First-principles data

Cu$_{8}$SeS$_{5}$ (space group F-43m, No. 216)
functional: r2SCAN
average QTAIM charge of Cu: 0.60 e
average QTAIM charge of Se: -0.68 e
average QTAIM charge of S: -0.82 e

Cs$_{4}$Rb$_{2}$AuO (space group Cm, No. 8)
functional: r2SCAN
average QTAIM charge of Cs: 0.61 e
average QTAIM charge of Rb: 0.12 e
average QTAIM charge of Au: -1.08 e
average QTAIM charge of O: -1.47 e

WI2Cl2 (space group Cmmm)
functional: r2SCAN+U+rVV10
average QTAIM charge of W: 1.69 e
average QTAIM charge of I: -0.27 e
average QTAIM charge of Cl: -0.58 e

NpMo$_{2}$O$_{6}$ (space group P4$_{2}$/mnm, No. 136)
functional: r2SCAN+U
average QTAIM charge of Np: 2.65 e
average QTAIM charge of Mo: 2.25 e
average QTAIM charge of O: -1.19 e